With Meep, on r2SCAN+U with the gap of HSE06, we obtain for Na1 O4 V2 in Pmmn a WGP extinction ratio at 193 nm of 17.9 dB and a TM transmittance of the wire-grid polarizer at 193 nm of 40 %. With Meep, on r2SCAN with the gap of HSE06, we obtain for rhombohedral lead(II) zirconate in R3c a WGP extinction ratio at 193 nm of 32.3 dB and a TM transmittance of the wire-grid polarizer at 193 nm of 22 %. Calculations on Ba1 O6 in C2/c with Meep, on r2SCAN with the gap of HSE06 yield a WGP extinction ratio at 193 nm of 8.8 dB and a TM transmittance of the wire-grid polarizer at 193 nm of 58 %.